Calculated properties

Compound	Space group	Functional	Result
Ti$_{5}$Sn$_{2}$C$_{3}$	R$\bar{3}$m	r2SCAN	average Bader volume per Ti atom 9.4 Å^3; average Bader volume per Sn atom 25.7 Å^3; average Bader volume per C atom 13.5 Å^3
SrSbAs	Pm	r2SCAN+rVV10	average Bader volume per Sr atom 19.7 Å^3; average Bader volume per Sb atom 34.9 Å^3; average Bader volume per As atom 31.6 Å^3
YMgInTe3	Cmcm	r2SCAN+rVV10	average Bader volume per Y atom 16.6 Å^3; average Bader volume per Mg atom 6.9 Å^3; average Bader volume per In atom 30.5 Å^3; average Bader volume per Te atom 46.6 Å^3
Na$_{3}$LiTl$_{4}$Br$_{8}$	R$\bar{3}$m	r2SCAN+rVV10	average Bader volume per Na atom 9.6 Å^3; average Bader volume per Li atom 4.4 Å^3; average Bader volume per Tl atom 31.7 Å^3; average Bader volume per Br atom 39.4 Å^3
Mg$_{30}$MnFeO$_{32}$	Pmmm	r2SCAN+U	average Bader volume per Mg atom 4.5 Å^3; average Bader volume per Mn atom 9.0 Å^3; average Bader volume per Fe atom 9.0 Å^3; average Bader volume per O atom 14.0 Å^3
Ca$_{2}$Pt$_{3}$AuGa$_{4}$	P$\bar{4}$m2	r2SCAN	average Bader volume per Ca atom 13.9 Å^3; average Bader volume per Pt atom 26.9 Å^3; average Bader volume per Au atom 23.8 Å^3; average Bader volume per Ga atom 15.0 Å^3
PdPt4Sb2	P4/mmm	r2SCAN	average Bader volume per Pd atom 15.1 Å^3; average Bader volume per Pt atom 19.0 Å^3; average Bader volume per Sb atom 16.3 Å^3
CaAgBi	P-62m	r2SCAN+rVV10	average Bader volume per Ca atom 15.1 Å^3; average Bader volume per Ag atom 24.5 Å^3; average Bader volume per Bi atom 38.0 Å^3
Ba$_{2}$Ir$_{3}$PtSn$_{4}$	P$\bar{4}$m2	r2SCAN	average Bader volume per Ba atom 24.7 Å^3; average Bader volume per Ir atom 26.8 Å^3; average Bader volume per Pt atom 24.8 Å^3; average Bader volume per Sn atom 20.4 Å^3
Sr$_{2}$MgZrS$_{5}$	Cmc2$_{1}$	r2SCAN	average Bader volume per Sr atom 18.9 Å^3; average Bader volume per Mg atom 6.0 Å^3; average Bader volume per Zr atom 12.8 Å^3; average Bader volume per S atom 31.4 Å^3
CsKNaI$_{3}$	P2$_{1}$/m	r2SCAN+rVV10	average Bader volume per Cs atom 42.2 Å^3; average Bader volume per K atom 23.2 Å^3; average Bader volume per Na atom 10.4 Å^3; average Bader volume per I atom 60.9 Å^3
C$_{17}$H$_{14}$O$_{3}$	Cmc2$_{1}$	r2SCAN+rVV10	average Bader volume per C atom 9.4 Å^3; average Bader volume per H atom 6.2 Å^3; average Bader volume per O atom 17.2 Å^3